A neutral vacancy on the Th sublattice in tetragonal ThRu2Ge2 [No. 139] (25-atom cell, from the pure elements) was studied in PET-OMat-S (machine-learned potential), where its formation energy E_f equals 4.16 eV.

Within LDA, a neutral vacancy on the N sublattice in hexagonal TiMoN2 [No. 187] (36-atom cell, from the pure elements) is found to have a formation energy E_f of 4.14 eV.

A neutral Si vacancy in YAlSi [Cmcm] (36-atom cell, from the pure elements) was studied in GGA-PBE (remark: doubtful: it includes the strain energy of another functional's geometry), where its formation energy E_f equals 1.47 eV.

Within GGA-PBEsol, the neutral Sc self-interstitial in hexagonal scandium monotelluride [No. 194] (32-atom cell, Te-rich) is found to have a formation energy E_f of 4.60 eV.

Within PET-OMat-S (machine-learned potential), a neutral vacancy on the C sublattice in trigonal Hf2TiCN2 [No. 164] (24-atom cell, from the pure elements) is found to have a formation energy E_f of 1.89 eV.

A neutral vacancy on the C sublattice (site 3 of 6) in trigonal SnSi5C6 [No. 156] (48-atom cell, from the pure elements) was studied in PET-OMat-S+D3(BJ) (machine-learned potential), where its formation energy E_f equals 3.71 eV.

A neutral vacancy on the O sublattice in orthorhombic zirconium dioxide [No. 60] (24-atom cell, Zr-rich) was studied in GGA-PBE, where its formation energy E_f equals 1.36 eV.

A neutral vacancy on the Ti sublattice (8-fold site) in hexagonal pentatitanium trisilicide (32-atom cell, Si-rich) was studied in GGA-PBEsol, where its formation energy E_f equals 1.65 eV.

A neutral vacancy on the S sublattice in trigonal Ga4Se3S [No. 156] (32-atom cell, from the pure elements) was studied in vdW-DF-cx (remark: doubtful: it includes the strain energy of another functional's geometry), where its formation energy E_f equals 3.34 eV.

A neutral Te vacancy (site 4 of 6) in a sheet of Bi3SbTe6 (20-atom cell, from the pure elements) was studied in GGA-PBE, where its formation energy E_f equals 1.72 eV.

Within r²SCAN, a neutral Rh vacancy in Rh2O3 [R-3c] (40-atom cell, Rh-rich) is found to have a formation energy E_f of 1.86 eV.

A neutral vacancy on the Na sublattice in orthorhombic NaAlSi [No. 67] (under -1% of biaxial strain in the (110) plane, 24-atom cell, from the pure elements) was studied in MACE-MPA-0 (machine-learned potential) (remark: doubtful), where its formation energy E_f equals 0.99 eV.

A neutral S vacancy (site 1 of 7) in HfSn3S7Se [P3m1] (36-atom cell, from the pure elements) was studied in PET-MAD-S 1.6+D3(BJ) (machine-learned potential), where its formation energy E_f equals 4.06 eV.

Within GGA-PBEsol, a neutral vacancy on the In sublattice in cubic indium nitride (32-atom cell, N-rich) (remark: doubtful) is found to have a formation energy E_f of 6.46 eV.

Within PET-OMAD-S (machine-learned potential), a neutral vacancy on the N sublattice (next to 4 In and 2 Sc) in monoclinic Sc3In2N5 [No. 12] (30-atom cell, from the pure elements) is found to have a formation energy E_f of 1.71 eV.

A neutral vacancy on the O sublattice (site 4 of 4) in monoclinic Ca3ZnCu2O6 [No. 10] (24-atom cell, from the pure elements) was studied in GGA-PBE, where its formation energy E_f equals 2.23 eV.

Within GGA-PBEsol, a neutral Te vacancy (site 4 of 5) in Ge2BiSbTe5 [Cm] (36-atom cell, from the pure elements) is found to have a formation energy E_f of 1.50 eV.

Within SevenNet-0+D3(BJ) (machine-learned potential), a neutral vacancy on the Zn sublattice (site 4 of 4) in monoclinic CdZn4S5 [No. 8] (30-atom cell, from the pure elements) is found to have a formation energy E_f of 3.45 eV.

Within PET-OMat-S (machine-learned potential), a neutral vacancy on the Ge sublattice (site 1 of 3) in monoclinic Si4Ge3Sn [No. 6] (under +0.75% of biaxial strain in the (100) plane (on the ordered crystal's own axes), 32-atom cell, from the pure elements) is found to have a formation energy E_f of 1.68 eV.

Within GGA-PBEsol, a neutral Ga vacancy (next to 3 As and 1 Sb) in Ga3Al3As5Sb [P3m1] (48-atom cell, from the pure elements) (remark: doubtful) is found to have a formation energy E_f of 2.41 eV.

A neutral O vacancy (4-fold site) in LuNbO4 [P2/c] (24-atom cell, from the pure elements) was studied in GGA-PBEsol, where its formation energy E_f equals 5.75 eV.

Within GGA-PBE, a neutral Al vacancy (next to 3 As and 1 P) in Al2PAs [Pmn21] (32-atom cell, from the pure elements) (remark: doubtful: it includes the strain energy of another functional's geometry) is found to have a formation energy E_f of 4.19 eV.

A neutral Ge vacancy (next to 4 Si) in SnSi2Ge3 [P3m1] (24-atom cell, from the pure elements) was studied in r²SCAN (remark: doubtful: it includes the strain energy of another functional's geometry), where its formation energy E_f equals 2.87 eV.

Within GGA-PBE, a neutral N vacancy (site 2 of 2) in Ti2NbN3 [Immm] (30-atom cell, from the pure elements) is found to have a formation energy E_f of 2.10 eV.

Within WC, a neutral Si-on-Sn antisite (site 3 of 3) in SnSi3 [R3] (24-atom cell, Si-rich) (remark: doubtful: it includes the strain energy of another functional's geometry) is found to have a formation energy E_f of 0.58 eV.

A neutral vacancy on the Cl sublattice in β-thorium tetrachloride (30-atom cell, Cl-rich) was studied in MACE-MPA-0 (machine-learned potential), where its formation energy E_f equals 2.57 eV.

A neutral vacancy on the In sublattice in tetragonal Cu2InAlSe4 [No. 82] (32-atom cell, from the pure elements) was studied in LDA (remark: doubtful: it includes the strain energy of another functional's geometry), where its formation energy E_f equals 3.02 eV.

Within GGA-PBE, a neutral Cu-on-Sc antisite in 2H-ScCuO2 [No. 194] (32-atom cell, from the pure elements) is found to have a formation energy E_f of 7.95 eV.

A neutral vacancy on the Mg sublattice (site 1 of 2) in trigonal Mg2Pb3SnS6 [No. 156] (36-atom cell, from the pure elements) was studied in GGA-PBE, where its formation energy E_f equals 2.66 eV.

Within GGA-PBEsol, a neutral vacancy on the Mo sublattice in orthorhombic W2MoSi6 [No. 21] (36-atom cell, from the pure elements) is found to have a formation energy E_f of 2.82 eV.

A neutral vacancy on the Rh sublattice in tetragonal Al2Rh [No. 123] (24-atom cell, Al-rich) was studied in GGA-PBE, where its formation energy E_f equals 0.69 eV.

A neutral vacancy on the Ag sublattice in cubic NaAg2 [No. 227] (24-atom cell, Ag-rich) was studied in MACE-MPA-0 (machine-learned potential), where its formation energy E_f equals 0.73 eV.